{"formula": "1T-NiTe2", "sg": "P-3m1, No. 164", "xc": "r2SCAN+rVV10", "unit cell volume [Å³]": 68.07, "number of atoms in the cell": 3, "volume per atom [Å³]": 22.69}
{"formula": "NiTi2", "sg": "Fd-3m, No. 227", "xc": "r2SCAN", "unit cell volume (96 atoms) [Å³]": 1420}
{"formula": "TaS", "sg": "P-6m2", "xc": "vdW-DF3-opt2", "unit cell volume (Z = 1) [Å³]": 30.60}
{"formula": "AgGaGeSe4", "sg": "I-4, No. 82", "xc": "r2SCAN+rVV10", "unit cell volume [Å³]": 347.6, "number of formula units Z": 2}
{"formula": "löllingite-type As2Ru", "xc": "PBEsol", "unit cell volume [Å³]": 99.43, "number of atoms in the cell": 6, "volume per atom [Å³]": 16.57}
{"formula": "ordered Ta0.5Nb0.5N", "sg": "Imm2, No. 44", "xc": "PET-OMat-S (machine-learned potential)", "unit cell volume (8 atoms) [Å³]": 88.28}
{"formula": "MgO3Pd", "sg": "R-3, No. 148", "xc": "PET-OMat-S (machine-learned potential)", "unit cell volume (hexagonal axes, 30 atoms) [Å³]": 325.4}
{"formula": "CaGePt", "sg": "P2_13, No. 198", "xc": "PBEsol", "unit cell volume [Å³]": 265.2, "number of atoms in the cell": 12}